crystal & symmetry & method & result \\
\hline
Cl$_{3}$HgTl & Pnma & HSE06 & volume 31.6 Å³/atom \\
KNaPaCl6 & P-31c & r2SCAN+rVV10 & field gradient Vzz (K) 0.17 ×10²¹ V/m²; field gradient's asymmetry (K) 0.00; quadrupole coupling size (K) 0.247 MHz; highest NQR line (K) 0.124 MHz; field gradient Vzz (Na) 0.091 ×10²¹ V/m²; field gradient's asymmetry (Na) 0.00 \\